Calculated properties

Calculations on WNb3C4 [P-6m2] with r²SCAN yield a volume of the conventional unit cell of 90.28 Å³, a number of formula units Z of 1 and a volume per atom of 11.29 Å³.
Calculations on wurtzite GaP with LDA yield a volume of the conventional unit cell (4 atoms) of 79.56 Å³.
With PBEsol, we obtain for NaSn3 [Pm-3m] a volume of the conventional unit cell (4 atoms) of 102.4 Å³.
Calculations on HfWO4 [I41md] with r²SCAN yield a volume of the conventional unit cell of 284.5 Å³ and a number of formula units Z of 4.
With r²SCAN, we obtain for TmNiSi2 [Cmcm] a volume of the conventional unit cell of 250.1 Å³, a number of formula units Z of 4 and a volume per atom of 15.63 Å³.
With SevenNet-0 (machine-learned potential), we obtain for YInAl2O6 [Cm] a volume of the conventional unit cell of 234.3 Å³ and a number of formula units Z of 2.
Calculations on Sb2SnSe5 [P1] with SevenNet-l3i5+D3(BJ) (machine-learned potential) yield a volume of the conventional unit cell (8 atoms) of 250.2 Å³.
Calculations on YLiSi [P-62m] with PET-OMat-S (machine-learned potential) yield a volume of the conventional unit cell (Z = 3) of 181.0 Å³ and a volume per atom of 20.11 Å³.
Calculations on Ca2ZrNbSb2 [P-4m2] with r²SCAN yield a volume of the conventional unit cell of 154.3 Å³ and a number of atoms in the cell of 6.
Calculations on Sr2TiNbO6 [P4/mmm] with SevenNet-0 (machine-learned potential) yield a volume of the conventional unit cell (10 atoms) of 130.2 Å³.
Calculations on Pb3O2(OH)2·H2O [P42/nmc] with vdW-DF-cx yield a volume of the conventional unit cell of 788.2 Å³ and a number of atoms in the cell of 48.
With SevenNet-l3i5 (machine-learned potential), we obtain for HfSiO4 [I-4m2] a volume of the conventional unit cell of 138.3 Å³, a number of formula units Z of 2 and a volume per atom of 11.53 Å³.
Calculations on ZrHfN2 [Pmmn] with PBE yield a volume of the conventional unit cell (8 atoms) of 95.24 Å³.
With PBEsol, we obtain for CrNi3As2 [Ibam] a volume of the conventional unit cell of 298.0 Å³ and a number of formula units Z of 4.
With HSEsol+SOC, we obtain for Ta2CN [P-3m1] a volume of the conventional unit cell (8 atoms) of 87.49 Å³.
Calculations on Cd8Se3Te5 [Pm] with PBE yield a volume of the conventional unit cell of 544.7 Å³ and a number of atoms in the cell of 16.
With SevenNet-0 (machine-learned potential), we obtain for YTaO2S2 [R-3m] a volume of the conventional unit cell (hexagonal axes, Z = 3) of 289.2 Å³.
Calculations on AgGaTe2 [I4/mcm] with PBEsol yield a volume of the conventional unit cell of 402.9 Å³ and a number of formula units Z of 4.
With r²SCAN+rVV10, we obtain for MgIrRuFeC [Pmmm] (remark: not the ground state) a volume of the conventional unit cell of 63.63 Å³ and a number of atoms in the cell of 5.
With r²SCAN+U, we obtain for HgMnTe3O12 [P2/c] a volume of the conventional unit cell (34 atoms) of 472.3 Å³ and a volume per atom of 13.89 Å³.
Calculations on TiMo6Ga [Amm2] with r²SCAN yield a volume of the conventional unit cell (16 atoms) of 249.1 Å³ and a volume per atom of 15.57 Å³.
Calculations on Sr2GdO4 [Pbam] with SevenNet-0 (machine-learned potential) yield a volume of the conventional unit cell of 232.3 Å³ and a number of formula units Z of 2.
With r²SCAN, we obtain for Cs2TiCl2Br4 [I4/mmm] a volume of the conventional unit cell of 607.5 Å³ and a number of atoms in the cell of 18.
Calculations on CaZn3O4 [Amm2] with r²SCAN yield a volume of the conventional unit cell of 210.3 Å³ and a number of atoms in the cell of 16.
With SevenNet-l3i5 (machine-learned potential), we obtain for BaZr3O6 [R32] (remark: doubtful: it relaxed to a cell whose proportions differ from the given one's by over 8%) a volume of the conventional unit cell (hexagonal axes, 30 atoms) of 433.2 Å³.
Calculations on YZrO2N [Pna21] with r²SCAN yield a volume of the conventional unit cell (20 atoms) of 261.4 Å³.
With r²SCAN, we obtain for Ba2Zn4AlGaPb2 [Amm2] a volume of the conventional unit cell of 495.9 Å³ and a number of atoms in the cell of 20.
Calculations on Ge2TeS [P4/mmm] with PET-OMat-S (machine-learned potential) yield a volume of the conventional unit cell (4 atoms) of 96.09 Å³.
Calculations on RbCsTl2BrCl3 [Pm] with r²SCAN yield a volume of the conventional unit cell of 300.6 Å³, a number of formula units Z of 1 and a volume per atom of 37.58 Å³.
With PBE, we obtain for CuCo3 [Cmmm] a volume of the conventional unit cell (Z = 2) of 89.14 Å³ and a volume per atom of 11.14 Å³.
With r²SCAN, we obtain for Cu2GaSe2S [Cc] a volume of the conventional unit cell (24 atoms) of 484.1 Å³.
With PET-OMat-S (machine-learned potential), we obtain for Sc3Hf2N4 [R-3m] a volume of the conventional unit cell (hexagonal axes, 27 atoms) of 351.7 Å³ and a volume per atom of 13.02 Å³.